First-principles data

[PBE] orthorhombic tridymite (silica) in C222_1: unit-cell volume = 376.8 Å³, number of formula units Z = 8
[r2SCAN] monoclinic CsRb2InF6 in Pc: unit cell volume = 411.4 Å³, number of formula units Z = 2